DFT results

Calculations on the uranium iridium boride UIrB$_{3}$ (space group P6$_{3}$/mmc) with DFT (r2SCAN) yield an E above hull of 9 meV atom⁻¹, a cohesive energy (E$_{coh}$) of 6.82 eV per atom, a DOS at the Fermi level of 0.54 per eV per atom, a bare Sommerfeld coefficient of 6.35 mJ/(mol K²), a crystallographic density D$_{x}$ of 13.39 g/cm3 and a SOC-corrected formation energy of -0.611 eV per atom.
With DFT (r2SCAN), we obtain for the La-Mg-Al compound LaMg$_{2}$Al$_{10}$ (space group Fmmm) an E above hull of 77 meV atom⁻¹, a cohesive energy (E$_{coh}$) of 3.41 eV per atom, a DOS at the Fermi level of 0.44 per eV per atom, a bare Sommerfeld coefficient of 13.5 mJ/(mol K²) and a crystallographic density D$_{x}$ of 3.12 g/cm3.
With DFT (r2SCAN), we obtain for Ca2IrAu (space group P4/mmm) an E above hull of 142 meV atom⁻¹, a cohesive energy (E$_{coh}$) of 4.21 eV per atom, a DOS at the Fermi level of 0.25 per eV per atom, a bare Sommerfeld coefficient of 2.40 mJ/(mol K²), a crystallographic density D$_{x}$ of 9.11 g/cm3 and a SOC-corrected formation energy of -0.499 eV per atom.
Calculations on Bi$_{2}$WO$_{4}$(TeO$_{3}$)$_{2}$ (space group C2/c) with r2SCAN+rVV10 yield a vib. entropy (50 K) of 39 J/(mol K), a vib. entropy (100 K) of 112 J/(mol K), a vib. entropy (200 K) of 249 J/(mol K), a vib. entropy (298 K) of 356 J/(mol K), a vib. entropy (600 K) of 584 J/(mol K) and a vib. entropy (1000 K) of 766 J/(mol K).
With r2SCAN+U, we obtain for cobalt orthosilicate (Co$_{2}$SiO$_{4}$) (space group Fd$\bar{3}$m) a vib. entropy (50 K) of 2.8 J/(mol K), a vib. entropy (100 K) of 18.9 J/(mol K), a vib. entropy (200 K) of 65.1 J/(mol K), a vib. entropy (298 K) of 108.5 J/(mol K), a vib. entropy (600 K) of 208.6 J/(mol K) and a vib. entropy (1000 K) of 291.9 J/(mol K). In the lab, Co2SiO4 (olivine, Pnma) shows a standard entropy of 142.6 J/(mol K) (298.15 K).
Calculations on cryolite-type sodium hexafluorogallate (Na3GaF6) with r2SCAN, harmonic, at constant volume yield a C$_{v}$ (r2SCAN, harmonic, T = 298 K) of 215 J/(mol K).
With r2SCAN+rVV10, we obtain for Pt2VS6 (space group P-1) a vib. entropy (50 K) of 21.6 J/(mol K), a vib. entropy (100 K) of 65.7 J/(mol K), a vib. entropy (200 K) of 160.2 J/(mol K), a vib. entropy (298 K) of 234.9 J/(mol K), a vib. entropy (600 K) of 380.7 J/(mol K) and a vib. entropy (1000 K) of 493.2 J/(mol K).
With DFT (r2SCAN), we obtain for Mg2Au3 (space group Fdd2) an E above hull of 30 meV atom⁻¹, a cohesive energy (E$_{coh}$) of 3.24 eV per atom, a DOS at the Fermi level of 0.27 per eV per atom, a bare Sommerfeld coefficient of 3.20 mJ/(mol K²), a crystallographic density D$_{x}$ of 12.13 g/cm3 and a SOC-corrected formation energy of -0.513 eV per atom.
Calculations on MgHfCuZn (space group F-43m) with DFT (r2SCAN) yield an E above hull of 29 meV atom⁻¹, a cohesive energy (E$_{coh}$) of 3.52 eV per atom, a DOS at the Fermi level of 0.37 per eV per atom, a bare Sommerfeld coefficient of 3.52 mJ/(mol K²), a crystallographic density D$_{x}$ of 8.45 g/cm3 and a SOC-corrected formation energy of -0.162 eV per atom.
With DFT (r2SCAN), we obtain for the Zr-Ti-Mo compound ZrTiMo (space group Imma) an E above hull of 22 meV atom⁻¹, a cohesive energy (E$_{coh}$) of 5.40 eV per atom, a DOS at the Fermi level of 1.14 per eV per atom, a bare Sommerfeld coefficient of 8.04 mJ/(mol K²) and a crystallographic density D$_{x}$ of 7.04 g/cm3.
Calculations on Cr6CSe2 (space group C2/m) with PBEsol+DMFT yield an electronic specific-heat coefficient γ of 27.450 mJ/(mol K²).
With DFT (r2SCAN), we obtain for the Sr-Rh-Ga compound Sr$_{2}$Rh$_{5}$Ga$_{4}$ (space group Fmmm) an E above hull of 38 meV atom⁻¹, a cohesive energy (E$_{coh}$) of 4.53 eV per atom, a DOS at the Fermi level of 0.47 per eV per atom, a bare Sommerfeld coefficient of 12.2 mJ/(mol K²) and a crystallographic density D$_{x}$ of 7.71 g/cm3.
With PBEsol+DMFT, we obtain for the chromium molybdenum vanadium nitride Cr$_{2}$MoVN$_{4}$ (space group P$\bar{6}$m2) (P$\bar{6}$m2 ordering, 18% unlike pairs) an electronic specific-heat coefficient γ of 15.520 mJ/(mol K²).
Calculations on the Sr-Nb-Ir compound SrNb$_{2}$Ir$_{2}$ (space group I4/mmm) with PBEsol+DMFT yield an electronic specific-heat coefficient γ of 7.485 mJ/(mol K²).
Calculations on the sodium hafnium fluoride Na$_{5}$Hf$_{2}$F$_{13}$ (space group C2/m) with DFT (r2SCAN) yield an isochoric heat capacity C$_{V}$ at T = 50 K of 88 J/(mol K), an isochoric heat capacity C$_{V}$ at T = 100 K of 220 J/(mol K), an isochoric heat capacity C$_{V}$ at T = 200 K of 370 J/(mol K), an isochoric heat capacity C$_{V}$ at T = 298 K of 430 J/(mol K), an isochoric heat capacity C$_{V}$ at T = 600 K of 480 J/(mol K) and an isochoric heat capacity C$_{V}$ at T = 1000 K of 492 J/(mol K).
Calculations on the Ni-Ga-Sn compound NiGaSn (space group F$\bar{4}$3m) with DFT (r2SCAN) yield a lowest optical-branch frequency at the BZ center (negative for an imaginary mode) of 148.4 1/cm, a mean linear expansion coefficient α at room temperature of 14.13 10⁻⁶/K, a Grüneisen constant γ at room temperature of 1.948, a constant-pressure heat capacity (Cp) at room temperature of 73.86 J/(mol K) and a 298.15 K entropy of 106.95 J/(mol K).
With PBEsol+DMFT, we obtain for the Ti-Co-Al compound TiCo$_{2}$Al$_{3}$ (space group P4/mmm) an electronic specific-heat coefficient γ of 10.122 mJ/(mol K²).
With a learned potential, quasi-harmonic to first order, at constant pressure, on a structure that the potential relaxed and DFT didn't, we obtain for Y$_{8}$BP$_{6}$ (space group Fm$\bar{3}$m) a heat capacity at constant pressure at 300 K by a learned potential of 342 J/(mol K).
Calculations on Li3Cu4CoO8 (space group C2/m) with r2SCAN+U yield an E above hull of 50 meV atom⁻¹, a DOS at the Fermi level of 0.26 per eV per atom, a bare Sommerfeld coefficient of 9.6 mJ/(mol K²) and a crystallographic density D$_{x}$ of 5.37 g/cm3.
With DFT (r2SCAN), we obtain for the La-Rh-Pt compound La$_{3}$RhPt$_{8}$ (space group R$\bar{3}$m) an E above hull of 11 meV atom⁻¹, a cohesive energy (E$_{coh}$) of 6.20 eV per atom, a DOS at the Fermi level of 0.74 per eV per atom, a bare Sommerfeld coefficient of 20.9 mJ/(mol K²), a crystallographic density D$_{x}$ of 15.03 g/cm3 and a SOC-corrected formation energy of -0.953 eV per atom.
Calculations on the yttrium palladium arsenide YPd$_{5}$As (space group P4/mmm) with a learned potential, harmonic, at constant volume, without any electrons' part, on a structure that the potential relaxed and DFT didn't yield a harmonic vibrational heat capacity at T = 298 K using a machine-learning force field (MLFF) of 166.6 J/(mol K).
Calculations on NaTiO(AsO$_{4}$) (space group P2$_{1}$/c) with DFT (r2SCAN) yield a vib. entropy (50 K) of 8.8 J/(mol K), a vib. entropy (100 K) of 36.0 J/(mol K), a vib. entropy (200 K) of 98.4 J/(mol K), a vib. entropy (298 K) of 152.0 J/(mol K), a vib. entropy (600 K) of 268.0 J/(mol K) and a vib. entropy (1000 K) of 364.0 J/(mol K).
Calculations on WC-type zirconium monotelluride (ZrTe) with DFT (r2SCAN) yield an E above hull of 0.0 meV atom⁻¹, a cohesive energy (E$_{coh}$) of 5.02 eV per atom, a DOS at the Fermi level of 0.12 per eV per atom, a bare Sommerfeld coefficient of 0.58 mJ/(mol K²), a crystallographic density D$_{x}$ of 7.49 g/cm3 and a SOC-corrected formation energy of -1.031 eV per atom.
Calculations on the Co-Ni-Al compound Co$_{2}$NiAl$_{4}$ (space group R$\bar{3}$m) with DFT (r2SCAN) yield an E above hull of 78 meV atom⁻¹, a cohesive energy (E$_{coh}$) of 4.54 eV per atom, a DOS at the Fermi level of 0.38 per eV per atom, a bare Sommerfeld coefficient of 6.23 mJ/(mol K²) and a crystallographic density D$_{x}$ of 5.31 g/cm3.
Calculations on SrIrAl4Si2 (space group P4/mmm) with DFT (r2SCAN) yield an E above hull of 0.0 meV atom⁻¹, a cohesive energy (E$_{coh}$) of 4.69 eV per atom, a DOS at the Fermi level of 0.22 per eV per atom, a bare Sommerfeld coefficient of 4.08 mJ/(mol K²), a crystallographic density D$_{x}$ of 4.98 g/cm3 and a SOC-corrected formation energy of -0.608 eV per atom.
With PET-OMAD-S (machine-learned potential), we obtain for the Y-Ti-Al compound YTi$_{2}$Al$_{9}$ (space group P$\bar{3}$m1) a mean linear expansion coefficient α at room temperature of 13.66 10⁻⁶/K, a Grüneisen constant γ at room temperature of 1.642, a constant-pressure heat capacity (Cp) at room temperature of 273.8 J/(mol K) and a 298.15 K entropy of 294.5 J/(mol K).
With PBEsol+DMFT, we obtain for the nickel indium tin antimonide Ni$_{4}$InSn$_{2}$Sb (space group I4/mmm) an electronic specific-heat coefficient γ of 14.520 mJ/(mol K²).
Calculations on the Mo-Mn-Al compound MoMn$_{4}$Al (space group F$\bar{4}$3m) with DFT (r2SCAN) yield an E above hull of 185 meV atom⁻¹, a cohesive energy (E$_{coh}$) of 3.64 eV per atom, a DOS at the Fermi level of 0.63 per eV per atom, a bare Sommerfeld coefficient of 8.88 mJ/(mol K²) and a crystallographic density D$_{x}$ of 7.11 g/cm3.
Calculations on the La-Mg-Zn compound La$_{8}$MgZn$_{2}$ (space group C2/m) with DFT (r2SCAN) yield an E above hull of 31 meV atom⁻¹, a cohesive energy (E$_{coh}$) of 3.41 eV per atom, a DOS at the Fermi level of 0.97 per eV per atom, a bare Sommerfeld coefficient of 25.2 mJ/(mol K²) and a crystallographic density D$_{x}$ of 5.90 g/cm3.
With r2SCAN, harmonic, at constant volume, we obtain for the Ir-Be compound IrBe (space group P$\bar{6}$m2) a C$_{v}$ (r2SCAN, harmonic, T = 298 K) of 41.4 J/(mol K).
With DFT (r2SCAN), we obtain for Y3Mg3Au2Al (space group P-62m) an E above hull of 45 meV atom⁻¹, a cohesive energy (E$_{coh}$) of 3.68 eV per atom, a DOS at the Fermi level of 0.69 per eV per atom, a bare Sommerfeld coefficient of 14.76 mJ/(mol K²), a crystallographic density D$_{x}$ of 6.09 g/cm3 and a SOC-corrected formation energy of -0.602 eV per atom.
With DFT (r2SCAN), we obtain for the Y-Pt-Al compound YPtAl$_{11}$ (space group C2/m) an E above hull of 109 meV atom⁻¹, a cohesive energy (E$_{coh}$) of 4.08 eV per atom, a DOS at the Fermi level of 0.44 per eV per atom, a bare Sommerfeld coefficient of 13.5 mJ/(mol K²), a crystallographic density D$_{x}$ of 4.40 g/cm3 and a SOC-corrected formation energy of -0.282 eV per atom.